Computed values

1. Os₂Re₂ZrY in P3m1, No. 156: r2SCAN meta-GGA net magnetic moment per formula unit 0.00 μB
2. Al₂MgC₂ in P3m1, No. 156: r2SCAN meta-GGA total spin moment 0.00 μB per formula unit
3. Fe₅Ge₃ in Im3̄m, No. 229: TM (remark: another spin order may be lower) magnetic moment 4.0 μB/formula unit
4. Y2Fe4SnSi3 in Amm2: DFT (PBEsol) (remark: doubtful: it relaxed to a cell whose proportions differ from the given one's by over 8%; another spin order may be lower) total magnetic moment 1.26 μB per formula unit
5. SnPtS₂ in Pc, No. 7: r2SCAN+rVV10 total magnetic moment 0.00 μB/formula unit
6. Mg2P2Se6 in R-3: HSE06 hybrid DFT magnetic moment 0.00 μB/formula unit
7. Lu₂CBr₂ in R3̄m, No. 166: r2SCAN+rVV10 total magnetic moment per formula unit 0.00 μB
8. ThRu2Si2 in Fddd: r2SCAN meta-GGA total spin moment per formula unit 0.00 μB
9. Cu₂SeS₃ in R3̄, No. 148: DFT (PBE) total magnetic moment 0.00 μB/formula unit
10. TaFePb₂O₆ in Pmm2, No. 25: HSE06 hybrid DFT (remark: not the ground state) magnetic moment 5.00 μB per formula unit
11. InCo₃N in Pm3̄m, No. 221: DFT (PBE) net moment 2.88 μB per formula unit
12. CuYBaTe₃ in Cmcm, No. 63: r2SCAN meta-GGA magnetic moment 0.00 μB per formula unit
13. Rb₂FeSO₄F₂ in P2₁/m, No. 11: r2SCAN+U (remark: the magnetic order is undecided) magnetic moment 4.0 μB per formula unit
14. Rh₄Ni₃V₂ in C2/m, No. 12: r2SCAN meta-GGA magnetic moment 1.37 μB/formula unit
15. weberite-type U₂Ba₂O₇: r2SCAN+U (remark: the magnetic order is undecided) net magnetic moment per formula unit 0.00 μB
16. C1b AgMgAs: r2SCAN meta-GGA magnetic moment 0.00 μB per formula unit
17. MgTi2O4 in Cmcm: r2SCAN meta-GGA magnetic moment 0.00 μB per formula unit
18. Al₁₆Cu₁₆TeSe₁₆S₁₅ in C2, No. 5: r2SCANh magnetic moment 0.00 μB per formula unit
19. Ni₂PtCo₅ in I4/mmm, No. 139: r2SCAN meta-GGA (remark: another spin order may be lower) magnetic moment 11.27 μB/formula unit
20. MgGaCN₃ in P3m1, No. 156: r2SCANh total spin moment 0.00 μB per formula unit
21. LiBa2Bi2Sb in I4mm: r2SCAN+rVV10 total magnetic moment 0.00 μB/formula unit
22. CdCu₂SiTe₄ in I4̄, No. 82: r2SCAN meta-GGA net moment per formula unit 0.00 μB
23. Ta5Os2Ir4Ge5 in I-4: DFT (PBE) net magnetic moment per formula unit 0.00 μB
24. InCoMn₂ in F4̄3m, No. 216: r2SCAN meta-GGA (remark: not the ground state) magnetic moment per formula unit 8.33 μB
25. Sn₈Pt₇CuTe₈ in P1, No. 1: r2SCAN+rVV10 total magnetic moment per formula unit 0.00 μB
26. Mn₃P in I4̄, No. 82: r2SCAN meta-GGA total spin moment per formula unit 0.00 μB
27. VTaB₃ in Cmcm, No. 63: r2SCAN meta-GGA total spin moment 0.00 μB/formula unit
28. corundum-type V2O3 in R-3c: vdW-DF3-opt2 total magnetic moment 2.21 μB per formula unit
29. WC-type ZrSe: r2SCAN meta-GGA total spin moment 0.00 μB per formula unit
30. W₂Ti₃O₁₁Cl₂ in P1̄, No. 2: r2SCAN+rVV10 total magnetic moment per formula unit 0.00 μB
31. Sn₅Pt₃Ca₂ in Cmc2₁, No. 36: r2SCAN meta-GGA net moment per formula unit 0.00 μB
32. PbS₂ in P6₃mc, No. 186: optB86b-vdW net magnetic moment 0.00 μB/formula unit